Computed values

AsGeRh₂ in P2₁/m was studied in DFT-r2SCAN, where its permittivity at 633 nm (ε1) equals 16 and its permittivity at 633 nm (ε2) equals 23.

Within DFT-r2SCAN, LiPdGa₂ intermetallic in Fm3̄m is found to have a permittivity at 633 nm (ε1) of -2.2 and a permittivity at 633 nm (ε2) of 15.

Within DFT-r2SCAN, Ta₂Pt₉Cu intermetallic in P4/mmm is found to have a permittivity at 633 nm (ε1) of 9.6 and a permittivity at 633 nm (ε2) of 33.

Fe₂CoGaN (iron cobalt gallium nitride) in P4/mmm was studied in DFT-r2SCAN, where its permittivity at 633 nm (ε1) equals 5.1 and its permittivity at 633 nm (ε2) equals 15.

As₂SSc₄Se in P2/m was studied in DFT-r2SCAN, where its permittivity at 633 nm (ε1) equals 5.7 and its permittivity at 633 nm (ε2) equals 5.1.

Within DFT-r2SCAN, SrCaAu₁₀ intermetallic in Pmmm is found to have a permittivity at 633 nm (ε1) of -4.8 and a permittivity at 633 nm (ε2) of 13.

Within DFT-r2SCAN, Ta₃Ru₄Sn intermetallic in Pmmm is found to have a permittivity at 633 nm (ε1) of 18 and a permittivity at 633 nm (ε2) of 24.

Within DFT-r2SCAN, La₃Ga₂Al₄ intermetallic in C2/m is found to have a permittivity at 633 nm (ε1) of 4.3 and a permittivity at 633 nm (ε2) of 16.

La₃Cu₂Zn₃ intermetallic in Cmcm was studied in DFT-r2SCAN, where its permittivity at 633 nm (ε1) equals -8.4 and its permittivity at 633 nm (ε2) equals 19.

Nb₄N₅ (niobium nitride) in I4/m was studied in DFT-r2SCAN, where its permittivity at 633 nm (ε1) equals -6.8 and its permittivity at 633 nm (ε2) equals 25.

Within DFT-r2SCAN, LaAgGaAl₂ intermetallic in Imm2 is found to have a permittivity at 633 nm (ε1) of 2.6 and a permittivity at 633 nm (ε2) of 23.

Ni3CdN in Pm-3m was studied in DFT-r2SCAN, where its permittivity at 633 nm (ε1) equals 3.2 and its permittivity at 633 nm (ε2) equals 11.